First-principles data

Within Meep, on r2SCAN with the gap of HSE06, SnFeCuLiS4 (I-4) is found to have a wire-grid extinction ratio at 193 nm of 37.7 dB and a wire-grid transmittance at 193 nm of 24 %.